DFT results

1. SnGe4SSe4 in R3m, rhombohedral: PET-OMAD-S (machine-learned potential) unit cell volume (hexagonal axes) 668.9 Å³, number of formula units Z 3, volume per atom 22.30 Å³
2. Ti7S12 in P-1, triclinic: r²SCAN cell volume V 705.3 Å³, number of formula units Z 2, volume per atom 18.56 Å³
3. Sc2O2Te in I4/mmm, tetragonal: GGA-PBEsol volume of the conventional unit cell (Z = 2) 158.5 Å³
4. LiMoO2 in P-1: r²SCAN+U unit cell volume 148.0 Å³, number of atoms in the cell 16